Calculated properties

At the DFT-PBE level, LaYGa2O6 (I-42m, No. 121) shows a conventional cell volume (Z = 2) of 235.9 Å³ and a volume per atom of 11.80 Å³.
At the DFT (r2SCAN) level, LiPd4In3 (Im-3m, No. 229) shows a conventional cell volume (16 atoms) of 266.1 Å³.
According to MACE-MPA-0 (machine-learned potential), HfTiO (P3m1, No. 156) has a conventional cell volume (Z = 1) of 41.72 Å³.
According to r²SCAN+rVV10, Ti(NO3)4 (P21/c) has a conventional cell volume of 828.9 Å³ and a number of atoms in the cell of 68.
At the MACE-MPA-0 (machine-learned potential) level, Mg4HgTe5 (R-3m) shows a conventional cell volume (hexagonal axes, 30 atoms) of 824.0 Å³ and a volume per atom of 27.47 Å³.
At the PET-OMAD-S (machine-learned potential) level, ordered In0.25Ga0.75N (Cm, No. 8) shows a conventional cell volume of 198.0 Å³ and a number of atoms in the cell of 16.
At the DFT (r2SCAN) level, Dy3NiSn3 (Imm2, No. 44) shows a conventional cell volume of 352.7 Å³ and a number of formula units Z of 2.
At the PET-OMat-S (machine-learned potential) level, CsNa2TaSe3O (Cm, No. 8) shows a conventional cell volume of 487.4 Å³ and a number of atoms in the cell of 16.
At the DFT-PBEsol level, IrIn2 (Fm-3m, No. 225) shows a conventional cell volume (Z = 4) of 252.6 Å³ and a volume per atom of 21.05 Å³.
According to DFT (r2SCAN), ErCuW2O8 (P-1) has a conventional cell volume (Z = 1) of 151.8 Å³.
According to PET-OMAD-S (machine-learned potential), B1 ScS has a conventional cell volume of 136.2 Å³ and a number of atoms in the cell of 8.
At the rigid-ion Morse (force field) level, BaCu2O2 (I4_1/amd, No. 141) (remark: doubtful: it relaxed to a cell whose proportions differ from the given one's by over 8%) shows a conventional cell volume (Z = 4) of 320.8 Å³ and a volume per atom of 16.04 Å³.